Calculated properties

1. triclinic nickel chromium vanadium oxide (NiCrV4O12) in P1: r2SCAN+U per-atom electron population of the occupied O(2p) states 4.8, normalized first moment of the occupied O 2p projected density of states about the VBM -4.76 eV
2. triclinic mercury rhenium oxide (HgReO3) in P-1: r2SCAN+rVV10 theoretical density 9.11 g cm⁻³, energy relative to competing phases 43 meV per atom, crystal binding energy relative to isolated atoms 4.83 eV/atom, electronic DOS g(EF) 0.18 per eV per atom
3. orthorhombic ScY2SbO7 in Imma: r²SCAN static dielectric constant 21.3
4. cubic Hf-Ni-Rh-In compound HfNiRhIn in F-43m: r²SCAN Hf 5d projected DOS at the Fermi level (states/eV per Hf atom) 0.40, Ni 3d projected DOS at the Fermi level (states/eV per Ni atom) 0.48, Rh 4d projected DOS at the Fermi level (states/eV per Rh atom) 0.48, In 5s projected DOS at the Fermi level (states/eV per In atom) 0.020, In 5p projected DOS at the Fermi level (states/eV per In atom) 0.25
5. CuInCl4 in I-4: vdW-DF-cx lowest zone-center optical phonon frequency (negative if imaginary) 48.04 cm^-1
6. full-Heusler CrRu2Ge(100) slab, CrGe-terminated, with 2 Ru beneath, from the bulk band edges: r²SCAN valence band maximum below the vacuum level 3.09 eV
7. monoclinic BaAt2O7H2 in C2/c: r²SCAN zz component of the H electric-field-gradient tensor in its principal axis system 3.47 ×10²¹ V/m², H quadrupolar asymmetry parameter ηQ 0.10, H NQCC (absolute value) 0.240 MHz, highest-frequency H NQR line 0.186 MHz
8. monoclinic ruthenium iridium phosphide (RuIrP2) in P2_1/m: r²SCAN incompressibility 205 GPa
9. KCoMn2O6 in P-1: r2SCAN+U max. atomic moment 2.58 μB, μ_0M_s 0.00 T, FM stabilisation energy against the most favourable competing order -16 meV per magnetic atom
10. BaSnSb in P-6m2: r2SCAN+rVV10 D(EF) with spin-orbit interaction 0.45 per eV per atom
11. quartz (SiO2) in P3_221, boron–magnesium complex (B_Si–Mg_Si): HSE (remark: B_Si–Mg_Si(-3) may not be converged) binding energy Eb (> 0 is attractive) for B_Si^{-} + Mg_Si^{2-} → (B_Si–Mg_Si)^{3-} -1.86 eV
12. Ag2ZnSiO4 in Pc: r²SCAN index of refraction for b-polarized light 2.001, refractive index for light polarized at θ = 20° from z and φ = 180° from x 2.013, refractive index for light polarized at θ = 70° from z and φ = 0° from x 2.019